When orthorhombic TaAu [Cmme] is calculated with PET-MAD-S 1.6 (machine-learned potential) (remark: doubtful: it relaxed to a cell whose proportions differ from the given one's by over 8%), the frequency of the lowest Γ-point optical mode (negative values denote imaginary frequencies) is 23.70 1/cm. We ran GGA-PBEsol on Rb2ZrClI3Br2 [Cm] (+1% uniaxial strain along [001]) and found that its frequency of the lowest Γ-point optical mode (negative values denote imaginary frequencies) is 18.00 1/cm, its ⟨ε_∞⟩ is 3.942 and its orientationally averaged refractive index in the long-wavelength limit is 1.985. We ran GGA-PBEsol on L12 Pt3Sn [Pm-3m] and found that its frequency of the lowest Γ-point optical mode (negative values denote imaginary frequencies) is 90.79 1/cm. When D022 VPd3 [I4/mmm] is calculated with MACE-MPA-0 (machine-learned potential), the frequency of the lowest Γ-point optical mode (negative values denote imaginary frequencies) is 113.0 1/cm.